DFT results

| Formula | Symmetry | Method | Result |
|---|---|---|---|
| LaScSn | I4/mmm | PBE | unit cell volume (12 atoms) 360.2 Å³; volume per atom 30.01 Å³ |
| Ta (tantalum) | Im-3m | revPBE | volume of the conventional unit cell 37.05 Å³; number of atoms in the cell 2; volume per atom 18.53 Å³ |
| InNH2 | P3m1 | r²SCAN+rVV10 | cell volume (4 atoms) 51.11 Å³ |
| Li3Ru17 | P-6m2 | r2SCAN | unit-cell volume (20 atoms) 277.4 Å³ |
| Rh4AuIn5 | P4/mmm | r2SCAN | unit-cell volume 171.1 Å³; number of atoms in the cell 10; volume per atom 17.11 Å³ |
| Au3Ag2Cu2Al2 | P3m1 | SevenNet-0 (machine-learned potential) | unit-cell volume (9 atoms) 143.2 Å³; volume per atom 15.91 Å³ |
| YSbS | I4/mmm | r2SCAN | cell volume 287.6 Å³; number of atoms in the cell 12 |
| LaPd2Pt | P4/mmm | r2SCAN | unit cell volume 74.48 Å³; number of formula units Z 1 |
| GaMoO2 | P2/c | r2SCAN | unit cell volume 92.00 Å³; number of atoms in the cell 8 |
| NaInSe2 | R-3m | r²SCAN0 | unit cell volume (hexagonal axes) 284.5 Å³; number of atoms in the cell 12 |
| wurtzite aluminum phosphide | - | r²SCAN+rVV10 | unit cell volume (4 atoms) 81.57 Å³; volume per atom 20.39 Å³ |
| CaSn4Te5 | I4/mmm | HSE06 | volume of the unit cell 647.0 Å³; number of formula units Z 2 |